Simulation summary

Ti₅Co₄Cu (P4/mmm) | PBEsol+DMFT | γ: 50.44 mJ/(mol K²)
(101)-oriented NiAuIn₄ surface (P4/mmm), 7.3 Å thick film | PBEsol+DMFT | γ: 9.000 mJ/(mol K²)
Sc2NiIn8 (P4/mmm) | PBEsol+DMFT | γ: 8.89 mJ/(mol K²)
Ti₃MoB₄ (R3̄m), keeping the Ti₃CrB₄ lattice | PBEsol+DMFT | γ: 6.584 mJ/(mol K²)
Zr2VNiGe2 (P-4m2) | PBEsol+DMFT | γ: 28.356 mJ/(mol K²)
(110)-oriented Pt₄Ni₅ surface (C2/m), 6.7 Å thick film | PBEsol+DMFT | γ: 109.08 mJ/(mol K²)
Co₆Cu (C2/m) | PBEsol+DMFT | γ: 105.70 mJ/(mol K²)
LiCa₂RuO₆ (I4/m), ε_[110] = +1.6%, uniaxial | PBEsol+DMFT | γ: 21.33 mJ/(mol K²)
hexagonal Ni₃N, biaxially strained by +2.4% in the (101̄0) plane | PBEsol+DMFT | γ: 8.936 mJ/(mol K²)
Ti₂W₃ (R3̄m) | PBEsol+DMFT | γ: 14.955 mJ/(mol K²)
Pd3Pb (R-3m) | PBEsol+DMFT | γ: 1.064 mJ/(mol K²)
TiW₃CN₃ (Pmm2) | PBEsol+DMFT | γ: 5.824 mJ/(mol K²)